r2SCANh gives Li2NiMn2AlO8 (C2/m) a band gap by r2SCANh of 1.56 eV and an excess of the least direct gap over the band gap by r2SCANh of 0.27 eV. r2SCANh predicts that Mg3Fe9O16 (P2) has a band gap by r2SCANh of 0.55 eV and an excess of the least direct gap over the band gap by r2SCANh of 0.14 eV.